Computed values

Al4CO4 (Cmc21) was studied in r²SCAN (remark: signs depend on the cell's orientation), where its piezoelectric coefficient d15 equals -3.7 pC/N, its piezoelectric coefficient d24 equals 2.2 pC/N, its piezoelectric coefficient d31 equals -2.0 pC/N, its piezoelectric coefficient d32 equals 0.8 pC/N and its piezoelectric coefficient d33 equals 0.2 pC/N.

Within r²SCAN, orthorhombic PdSnS (Pca21) (remark: signs depend on the cell's orientation) is found to have a piezoelectric coefficient d15 of -5.0 pC/N, a piezoelectric coefficient d24 of -4.7 pC/N, a piezoelectric coefficient d31 of -3.0 pC/N, a piezoelectric coefficient d32 of -0.8 pC/N and a piezoelectric coefficient d33 of 2.7 pC/N.

Within r²SCAN, rhombohedral tripotassium tetracyanocuprate (K3Cu(CN)4) (R3c) (remark: signs depend on the cell's orientation) is found to have a piezoelectric coefficient d15 of -10.8 pC/N, a piezoelectric coefficient d22 of 10.1 pC/N, a piezoelectric coefficient d31 of -11.7 pC/N and a piezoelectric coefficient d33 of 14.1 pC/N.

Within r²SCAN, α-quartz-type boron arsenate (remark: signs depend on the cell's orientation) is found to have a piezoelectric coefficient d11 of 1.9 pC/N and a piezoelectric coefficient d14 of 1.3 pC/N.

Within r²SCAN, orthorhombic BaZn2Ti2O7 (Imm2) (remark: signs depend on the cell's orientation) is found to have a piezoelectric coefficient d15 of 17.3 pC/N, a piezoelectric coefficient d24 of 12.8 pC/N, a piezoelectric coefficient d31 of 1.4 pC/N, a piezoelectric coefficient d32 of -23.3 pC/N and a piezoelectric coefficient d33 of 40.7 pC/N.

orthorhombic Y3ScO6 (Cmc21) was studied in r²SCAN (remark: signs depend on the cell's orientation), where its piezoelectric coefficient d15 equals 1.2 pC/N, its piezoelectric coefficient d24 equals 6.7 pC/N, its piezoelectric coefficient d31 equals -1.4 pC/N, its piezoelectric coefficient d32 equals 1.4 pC/N and its piezoelectric coefficient d33 equals -0.5 pC/N.

Within r²SCAN, Li3GaSiO5 (Pna21) (remark: signs depend on the cell's orientation) is found to have a piezoelectric coefficient d15 of -4.7 pC/N, a piezoelectric coefficient d24 of -4.5 pC/N, a piezoelectric coefficient d31 of -3.4 pC/N, a piezoelectric coefficient d32 of -4.3 pC/N and a piezoelectric coefficient d33 of 8.4 pC/N.

Within r²SCAN, monoclinic Ba2BiO4 (C2) (remark: signs depend on the cell's orientation) is found to have a piezoelectric coefficient d34 of 0.6 pC/N and a piezoelectric coefficient d36 of -1.9 pC/N.

orthorhombic diindium tritelluride (In2Te3) (Imm2) was studied in r2SCAN+rVV10 and r2SCAN (remark: signs depend on the cell's orientation), where its piezoelectric coefficient d15 equals -3.0 pC/N, its piezoelectric coefficient d24 equals 13.0 pC/N, its piezoelectric coefficient d31 equals -1.6 pC/N, its piezoelectric coefficient d32 equals 3.8 pC/N and its piezoelectric coefficient d33 equals 2.5 pC/N.

Within r²SCAN, monoclinic BaW2TeO9 (P21) (remark: signs depend on the cell's orientation) is found to have a piezoelectric coefficient d34 of 2.5 pC/N and a piezoelectric coefficient d36 of 5.4 pC/N.

Hf2FePtSb2 (I-42d) was studied in r²SCAN (remark: signs depend on the cell's orientation), where its piezoelectric coefficient d14 equals 3.5 pC/N and its piezoelectric coefficient d36 equals 7.4 pC/N.

monoclinic Ag2HgSiTe3Se (Cm) was studied in r2SCAN+rVV10 and r2SCAN (remark: signs depend on the cell's orientation), where its piezoelectric coefficient d31 equals -6.5 pC/N, its piezoelectric coefficient d32 equals -2.8 pC/N, its piezoelectric coefficient d33 equals 8.8 pC/N and its piezoelectric coefficient d35 equals -3.8 pC/N.

trigonal Sr6Ru3O14 (P3) was studied in PBEsol+U (remark: signs depend on the cell's orientation), where its piezoelectric coefficient d11 equals 0.0 pC/N, its piezoelectric coefficient d14 equals -1.2 pC/N, its piezoelectric coefficient d15 equals -0.4 pC/N, its piezoelectric coefficient d22 equals -1.7 pC/N, its piezoelectric coefficient d31 equals -18.1 pC/N and its piezoelectric coefficient d33 equals 48.8 pC/N.

Within r2SCAN+rVV10 and r2SCAN, tetragonal CuGaI4 (I-4) (remark: signs depend on the cell's orientation) is found to have a piezoelectric coefficient d14 of -0.8 pC/N, a piezoelectric coefficient d15 of 2.1 pC/N, a piezoelectric coefficient d31 of 0.7 pC/N and a piezoelectric coefficient d36 of -6.9 pC/N.

Within r²SCAN, Na2BaSi2O6 (P21) (remark: signs depend on the cell's orientation) is found to have a piezoelectric coefficient d34 of 0.8 pC/N and a piezoelectric coefficient d36 of 1.7 pC/N.

hexagonal Na6MnO4 (P63mc) was studied in r2SCAN+U and HSE06 (remark: signs depend on the cell's orientation), where its piezoelectric coefficient d15 equals 5.6 pC/N, its piezoelectric coefficient d31 equals 1.8 pC/N and its piezoelectric coefficient d33 equals -4.0 pC/N.

monoclinic SrCrSeO6 (C2) was studied in r2SCAN and HSE06 (remark: signs depend on the cell's orientation), where its piezoelectric coefficient d14 equals 13.3 pC/N, its piezoelectric coefficient d16 equals 17.9 pC/N, its piezoelectric coefficient d21 equals 0.1 pC/N, its piezoelectric coefficient d22 equals 1.0 pC/N, its piezoelectric coefficient d23 equals 0.7 pC/N and its piezoelectric coefficient d25 equals -1.0 pC/N.

trigonal InGaSiF6 (P3m1) was studied in r²SCAN (remark: signs depend on the cell's orientation), where its piezoelectric coefficient d15 equals -22.0 pC/N, its piezoelectric coefficient d22 equals -29.3 pC/N, its piezoelectric coefficient d31 equals 14.5 pC/N and its piezoelectric coefficient d33 equals 18.5 pC/N.

triclinic BaAl2SiS6 (P1) was studied in r²SCAN (remark: signs depend on the cell's orientation), where its piezoelectric coefficient d21 equals 2.8 pC/N, its piezoelectric coefficient d22 equals -2.4 pC/N, its piezoelectric coefficient d23 equals -1.6 pC/N, its piezoelectric coefficient d24 equals -3.0 pC/N, its piezoelectric coefficient d25 equals -8.2 pC/N and its piezoelectric coefficient d26 equals 0.2 pC/N.